rhombohedral SnSi$_{7}$C$_{8}$ (R3m) was studied in PBE, where its unit-cell volume (hexagonal axes) equals 536.9 Å³ and its number of formula units Z equals 3.
Within SevenNet-0 (machine-learned potential), orthorhombic PtPdSi$_{2}$ (Pmc2$_{1}$) is found to have a unit-cell volume (8 atoms) of 122.3 Å³.
Within PET-OMat-S (machine-learned potential), ZrW3O8 (P1) (remark: doubtful: it relaxed to a cell whose proportions differ from the given one's by over 8%) is found to have a unit-cell volume of 140.5 Å³ and a number of atoms in the cell of 12.
Within PBE, orthorhombic MgZrCl$_{3}$ (Cmcm) (remark: doubtful: a missing or small moment may come from starting with too little spin, or none) is found to have a unit-cell volume (20 atoms) of 423.3 Å³.
Within r2SCAN, orthorhombic Al$_{3}$BO$_{6}$ (Pmn2$_{1}$) is found to have a unit-cell volume of 167.2 Å³, a number of formula units Z of 2 and a volume per atom of 8.360 Å³.
Within r²SCAN+rVV10, tetragonal LiLa$_{2}$SbN$_{4}$ (I$\bar{4}$) is found to have a unit-cell volume (Z = 2) of 246.9 Å³.
Within r2SCAN, monoclinic Mg$_{2}$CoGe$_{2}$ (C2/m) is found to have a unit-cell volume of 334.4 Å³ and a number of formula units Z of 4.
Within PBEsol, YCu5As (P4/mmm) is found to have a unit-cell volume (7 atoms) of 109.1 Å³.
Within PET-MAD-S 1.6 (machine-learned potential), trigonal ordered Mg$_{0.5}$Cd$_{0.5}$Te (P3m1) is found to have a unit-cell volume (4 atoms) of 137.9 Å³ and a volume per atom of 34.48 Å³.
Within PET-OMat-S (machine-learned potential), tetragonal Nb$_{3}$ZnMgIn (I4/mmm) is found to have a unit-cell volume (Z = 4) of 437.4 Å³ and a volume per atom of 18.22 Å³.
Within HSE06, cubic ordered Cs$_{0.5}$K$_{0.5}$F (Fd$\bar{3}$m) is found to have a unit-cell volume (64 atoms) of 1501 Å³.
tetragonal La$_{2}$NiZnC (P4/mmm) was studied in HSE06, where its unit-cell volume equals 105.8 Å³, its number of formula units Z equals 1 and its volume per atom equals 21.16 Å³.
IrAg (R-3m) was studied in r2SCAN, where its unit-cell volume (hexagonal axes, Z = 6) equals 186.2 Å³ and its volume per atom equals 15.52 Å³.
La2CaAl (P4/mmm) was studied in r2SCAN, where its unit-cell volume equals 139.4 Å³ and its number of atoms in the cell equals 4.
Within r2SCAN, tetragonal ZrNi$_{2}$Cd$_{5}$ (I4/mmm) is found to have a unit-cell volume (16 atoms) of 286.7 Å³.
TlSbAs2O6 (P-3m1, No. 164) was studied in r²SCAN+rVV10, where its unit-cell volume (10 atoms) equals 188.1 Å³ and its volume per atom equals 18.81 Å³.
Within PBEsol, CrFe4Co (F-43m) (remark: doubtful) is found to have a unit-cell volume (Z = 4) of 264.9 Å³.
Within LDA, cubic LiInSi (F$\bar{4}$3m) is found to have a unit-cell volume (12 atoms) of 229.8 Å³.
tetragonal Sn$_{3}$SiO$_{8}$ (I$\bar{4}$2m) was studied in PBEsol, where its unit-cell volume equals 253.6 Å³ and its number of formula units Z equals 2.
Within r2SCAN, rhombohedral Pd$_{2}$AuSi$_{4}$ (R$\bar{3}$m) is found to have a unit-cell volume (hexagonal axes) of 343.4 Å³ and a number of atoms in the cell of 21.
orthorhombic Cd$_{5}$HgSTe$_{5}$ (Pmm2) was studied in HSE06, where its unit-cell volume equals 402.2 Å³, its number of formula units Z equals 1 and its volume per atom equals 33.52 Å³.
NbW (Pm-3m) was studied in revPBE, where its unit-cell volume (Z = 1) equals 34.50 Å³ and its volume per atom equals 17.25 Å³.
Within HSEsol, monoclinic GaCl$_{3}$ (C2/m) is found to have a unit-cell volume of 508.6 Å³ and a number of atoms in the cell of 16.
Within r²SCAN+rVV10, rhombohedral K$_{4}$Y$_{3}$InS$_{8}$ (R$\bar{3}$m) is found to have a unit-cell volume (hexagonal axes) of 1204 Å³ and a number of formula units Z of 3.
Within HSE06, Mg4HgS2Se3 (R3m) is found to have a unit-cell volume (hexagonal axes, 30 atoms) of 764.0 Å³ and a volume per atom of 25.47 Å³.
Within HSE12s, monoclinic Mg$_{3}$BiI$_{3}$ (Pm) is found to have a unit-cell volume (7 atoms) of 289.0 Å³.
Within r²SCAN+rVV10, orthorhombic CuSbSe$_{2}$ (Cmc2$_{1}$) is found to have a unit-cell volume of 388.6 Å³ and a number of formula units Z of 4.
Within r2SCAN, IrRh3P8 (P1) is found to have a unit-cell volume of 181.7 Å³, a number of formula units Z of 1 and a volume per atom of 15.14 Å³.
hexagonal LiY$_{3}$SiSe$_{7}$ (P6$_{3}$) was studied in r²SCAN+rVV10, where its unit-cell volume (24 atoms) equals 545.3 Å³ and its volume per atom equals 22.72 Å³.
Within revTPSS, tetragonal RhNiP (P4/nmm) is found to have a unit-cell volume of 70.19 Å³, a number of atoms in the cell of 6 and a volume per atom of 11.70 Å³.
tetragonal LaNbSi (I4/mmm) was studied in r2SCAN, where its unit-cell volume equals 279.0 Å³ and its number of atoms in the cell equals 12.
monoclinic GeSi$_{2}$O$_{6}$ (C2) was studied in rigid-ion Morse (force field), where its unit-cell volume equals 247.3 Å³, its number of atoms in the cell equals 18 and its volume per atom equals 13.74 Å³.